Calculations on rhombohedral germanium(II) telluride ((0001)-plane biaxial strain: +1%) with r2SCAN meta-GGA yield a calculated band gap of 0.7 eV. Experiment gives unstrained GeTe (R3m) an optical gap of 0.8 eV (crystalline, approximate absorption edge, probably Burstein-shifted above the true gap).
With r2SCAN+rVV10, we obtain for CoF<sub>3</sub>·2H<sub>2</sub>O (#12) a calculated band gap of 1.3 eV.
Calculations on Pt<sub>3</sub>Ir<sub>5</sub>Os<sub>4</sub>Ta<sub>4</sub> (#111) with DFT (PBE) yield a calculated band gap of 0.0 eV.
Calculations on an isolated sheet of GeSb<sub>2</sub>Se<sub>2</sub>Te<sub>2</sub> (#160) (2 monolayers) with PW91 (remark: doubtful: the gap is so narrow that the bands may be crossed or inverted) yield a calculated band gap of 0.0 eV.